CuVS3 (Pnma) was studied in r²SCAN, where its nearest neighbours (V–S) equals 2.17 Å and its nearest neighbours (Cu–S) equals 2.23 Å.